First-principles data

Q: What does DFT-r2SCAN give for a (110)-oriented surface of cubic Sc4MnMgS8 (F-43m)?
A: The adsorption energy of intact H2 (r²SCAN) is -0.18 eV.

Q: What does DFT-r2SCAN give for monoclinic Mg5AgS6 (C2/m)?
A: The plasma energy is 1.64 eV, the root mean square (RMS) electron velocity on the Fermi surface is 2.25 ×10⁵ m/s, the product of resistivity and mean free path is 45.1 ×10⁻¹⁶ Ω m², the smallest principal plasma frequency is 0.74 eV, the largest principal value of ω_p is 2.32 eV and the product of resistivity and electron mean free path along the most favourable axis is 25.0 ×10⁻¹⁶ Ω m².

Q: What does HSE06+SOC give for hole transport in CsCl-type BaTe?
A: The absolute Seebeck coefficient S(T = 300 K) at doping level N = 1e+18 cm⁻³ is 473 μV K⁻¹, the absolute Seebeck coefficient S(T = 300 K) at doping level N = 1e+19 cm⁻³ is 279 μV K⁻¹, the absolute Seebeck coefficient S(T = 300 K) at doping level N = 1e+20 cm⁻³ is 119 μV K⁻¹ and the absolute Seebeck coefficient S(T = 300 K) at doping level N = 1e+21 cm⁻³ is 43 μV K⁻¹.

Q: What does DFT-PBEsol give for tetragonal Mn2Ba3S6 (I4/mmm) (AFM, alternating (110) planes)?
A: The mean atomic volume is 23.8 Å³/atom.

Q: What does DFT-r2SCAN give for monoclinic ZnCu2GeTe2S2 (C2)?
A: The average Cu vibrational frequency ω_av is 121 cm^-1, the average Zn vibrational frequency ω_av is 135 cm^-1, the average Ge vibrational frequency ω_av is 184 cm^-1, the average Te vibrational frequency ω_av is 120 cm^-1 and the average S vibrational frequency ω_av is 261 cm^-1.

Q: What does r2SCAN+rVV10 give for C2/m As2Te3(100) on I-42m Ag2BaGeS4(110)?
A: The work of interfacial separation is 0.458 J/m², the shortest interatomic distance across the interface is 2.73 Å and the dipole-induced potential shift at the interface is -0.392 eV.

Task: estimate the DFT-r2SCAN result for YbC6 (P63/mmc).
Answer: attenuation length at a wavelength of 30.4 nm from time-dependent DFT 14.4 nm, attenuation length at a wavelength of 58.4 nm from time-dependent DFT 7.1 nm, TD-DFT reflectivity R at λ = 30.4 nm 2.36 % and TD-DFT reflectivity R at λ = 58.4 nm 15.7 %

Q: What does DFT-r2SCAN give for triclinic Mo10Na6O33 (P-1)?
A: The bulk modulus is 42 GPa.